First-principles data

[r2SCAN] ZrHfC (C2/m, monoclinic): K0 = 131 GPa
[r²SCAN+U] SnMo5O8 (P21/c): K0 = 86 GPa
[r2SCAN] Ta₂Sc₇N₇ (I4/mmm, tetragonal): K0 = 202 GPa
[r2SCAN] Zn₂SiO₄ phase IV: K0 = 121 GPa